Computed values

Crystal; Space group; Theory; Cell volume (Z = 8) [Å³]; Volume per atom [Å³]
Sr2CaP4; Fdd2; DFT (r2SCAN); 1397; 24.95